Computed values

compound	symmetry	system	method	remark	ΔE<sub>sub</sub> [eV]
MnP-type FeP	Pnma	Te<sub>P</sub> center, 1-in-16 doping, with +4.5% equibiaxial strain parallel to (001)	r2SCAN+rVV10	doubtful: it includes the strain energy of another functional's geometry	2.5
HfZrTi2S8	Pm	Bi substituting for Ti (site 1 of 2), 1 in 4	PBE	doubtful: it includes the strain energy of another functional's geometry	3.8
chalcopyrite LiGaTe<sub>2</sub>	-	Cd<sub>Ga</sub> center, 1 of 10 replaced	SevenNet-0 (machine-learned potential)	-	0.2
ordered Sn<sub>0.25</sub>Si<sub>0.75</sub>	P3m1	Al<sub>Sn</sub> center, 1 of 9 replaced	SevenNet-0 (machine-learned potential)	-	-0.3
graphite (C)	P63/mmc	B substituting for C (site 1 of 2), under +3% of biaxial strain in the (0001) plane, 1 in 48	LDA	doubtful: it includes the strain energy of another functional's geometry	0.5
ScGeSbTe<sub>4</sub>	R3m	Ga<sub>Ge</sub> center, 1 of 4 replaced	SevenNet-l3i5 (machine-learned potential)	doubtful: it includes the strain energy of another functional's geometry	-0.3
RbLi₂H₃	P3̄m1	magnesium substitutional on lithium, 1 of 8 replaced	PET-OMat-S+D3(BJ) (machine-learned potential)	-	0.6
P	Cmce	Se<sub>P</sub> center, 1 of 24 replaced	LDA	-	0.9